DFT results

Formula & Symmetry & Case & Method & Remark & Result \\
\hline
InAg₃ & Pmmn & (001) surface, 10.2 Å thick film & TM & - & density of states within about 0.2 eV of the Fermi energy 0.303 states/eV per atom \\
Pb₂PtCaO₆ & Cmmm & [100] axis strained uniaxially by +4.5% & HSE06 & doubtful: the average over energy may be far from the value at the Fermi level itself, and can even change the other way & density of states within about 0.2 eV of the Fermi energy 0.074 states/eV per atom \\
CuRh & I4₁/amd & - & r²SCAN+rVV10 & - & density of states within about 0.2 eV of the Fermi energy 1.245 states/eV per atom; ⟨v_F⟩ 2.199 10⁵ m/s \\
In2SbSe & R-3m & - & BEEF-vdW & - & density of states within about 0.2 eV of the Fermi energy 0.350 states/eV per atom; ⟨v_F⟩ 8.813 10⁵ m/s \\
NbIr8 & I4/mmm & (110) surface, 17.4 Å film & r²SCAN+SOC & - & density of states within about 0.2 eV of the Fermi energy 0.935 states/eV per atom \\
PbCdRhIr & F4̄3m & - & PBEsol & - & density of states within about 0.2 eV of the Fermi energy 0.684 states/eV per atom; ⟨v_F⟩ 3.568 10⁵ m/s; C11 155.3 GPa; C12 171.9 GPa; C44 65.04 GPa \\
Ni₃LuSi₂ & P6/mmm & +1.5% equibiaxial strain in (0001), other strain components zero & PBEsol & - & density of states within about 0.2 eV of the Fermi energy 0.659 states/eV per atom; E_strained − E_unstrained 6.017 meV/atom; mean in-plane stress σ_∥ (positive = tensile) 5.202 GPa \\
Ir2GeSb & Pmc21 & - & HSE06 & - & density of states within about 0.2 eV of the Fermi energy 0.119 states/eV per atom \\
Fe6PtNi2 & P-3m1 & - & HSE06 & - & density of states within about 0.2 eV of the Fermi energy 0.358 states/eV per atom; spin polarisation of the electronic states near the Fermi level -38.47 %; largest on-site spin moment 3.336 Bohr magnetons \\
Mo₃AlV₄ & Fmmm & - & OFR2 & - & density of states within about 0.2 eV of the Fermi energy 0.743 states/eV per atom \\
YRuIr & Imma & -3.6% biaxial strain in the (001) plane & r²SCAN & doubtful: the average over energy may be far from the value at the Fermi level itself, and can even change the other way & density of states within about 0.2 eV of the Fermi energy 0.875 states/eV per atom \\
Al₅NiCo₂ & I4mm & (100) surface, 4.0 Å thick film & r²SCAN+rVV10 & - & density of states within about 0.2 eV of the Fermi energy 0.612 states/eV per atom \\
Ir₂FeNb & P4/mmm & - & r²SCAN & - & density of states within about 0.2 eV of the Fermi energy 0.679 states/eV per atom; ⟨v_F⟩ 3.925 10⁵ m/s; spin polarisation of the electronic states near the Fermi level -31.72 %; largest on-site spin moment 2.812 Bohr magnetons \\
B19 PtMo & - & [010]–[001] shear strain: +3.6% & r²SCAN & - & density of states within about 0.2 eV of the Fermi energy 0.654 states/eV per atom; ⟨v_F⟩ 4.026 10⁵ m/s; E_strained − E_unstrained 8.248 meV/atom; shear stress τ 4.759 GPa \\
NiCd₂O₃ & P3̄m1 & - & PBEsol & - & density of states within about 0.2 eV of the Fermi energy 0.163 states/eV per atom; largest on-site spin moment 1.478 Bohr magnetons \\
Pd₂Mo & I4/mmm & - & optB88-vdW & - & density of states within about 0.2 eV of the Fermi energy 0.929 states/eV per atom; ⟨v_F⟩ 2.031 10⁵ m/s \\
Zn₂YGe & P4/mmm & (001) biaxial strain, ε = +1.6% & SCAN+rVV10 & - & density of states within about 0.2 eV of the Fermi energy 0.271 states/eV per atom; ⟨v_F⟩ 9.625 10⁵ m/s; E_strained − E_unstrained 4.686 meV/atom; mean in-plane stress σ_∥ (positive = tensile) 2.659 GPa \\
Ni₇Mn & Fm3̄m & (001) biaxial strain, ε = -2.25% & r²SCAN & - & density of states within about 0.2 eV of the Fermi energy 0.891 states/eV per atom; spin polarisation of the electronic states near the Fermi level -68.37 %; largest on-site spin moment 3.534 Bohr magnetons; E_strained − E_unstrained 9.784 meV/atom; mean in-plane stress σ_∥ (positive = tensile) -6.986 GPa \\
NbRu & Cmcm & - & HSE06 & - & density of states within about 0.2 eV of the Fermi energy 0.551 states/eV per atom; ⟨v_F⟩ 4.896 10⁵ m/s \\
WReS4 & Pmmn & sheet, 2 layers & HSE06 & - & density of states within about 0.2 eV of the Fermi energy 0.341 states/eV per atom \\
TaSi₂C₃ & P3m1 & - & rev-vdW-DF2+SOC & - & density of states within about 0.2 eV of the Fermi energy 0.401 states/eV per atom \\
AlGaNAs & P4̄m2 & - & r²SCAN & - & density of states within about 0.2 eV of the Fermi energy 0.105 states/eV per atom \\
Al₄NiSc₂Si₂ & - & (001) film, thickness t ≈ 9 Å (ordered-cell indices), Mg substitution at the outermost Sc sites & TM & doubtful & density of states within about 0.2 eV of the Fermi energy 0.279 states/eV per atom \\
Pb₂Si₅C & P3m1 & - & v2-sregTM & - & density of states within about 0.2 eV of the Fermi energy 0.301 states/eV per atom \\
TaNbWRu & P4mm & - & optB88-vdW & - & density of states within about 0.2 eV of the Fermi energy 0.492 states/eV per atom; ⟨v_F⟩ 3.546 10⁵ m/s \\
In₃As₂ & R3̄m & at the lattice parameters of Sc₃As₂ & r²SCAN & - & density of states within about 0.2 eV of the Fermi energy 0.364 states/eV per atom \\
Cu₈Mn & I4/mmm & at the lattice parameters of MnPt₈ & r²SCAN+rVV10 & - & density of states within about 0.2 eV of the Fermi energy 0.372 states/eV per atom; spin polarisation of the electronic states near the Fermi level -10.79 %; largest on-site spin moment 4.419 Bohr magnetons \\
Ru2Co3 & C2/m & (100) surface, 7.2 Å film & PBEsol & - & density of states within about 0.2 eV of the Fermi energy 1.678 states/eV per atom; spin polarisation of the electronic states near the Fermi level -14.72 %; largest on-site spin moment 1.345 Bohr magnetons \\
NiCoB₂ & Amm2 & - & r²SCAN & - & density of states within about 0.2 eV of the Fermi energy 0.485 states/eV per atom; ⟨v_F⟩ 3.503 10⁵ m/s \\
TiTa2NbC4 & P4mm & - & HSEsol & - & density of states within about 0.2 eV of the Fermi energy 0.286 states/eV per atom \\
GaPrMg & P6̄2m & - & PBEsol & - & density of states within about 0.2 eV of the Fermi energy 2.815 states/eV per atom; spin polarisation of the electronic states near the Fermi level 80.67 %; largest on-site spin moment 2.087 Bohr magnetons \\
AlAg₂Na₂ & Immm & - & r²SCAN & - & density of states within about 0.2 eV of the Fermi energy 0.398 states/eV per atom \\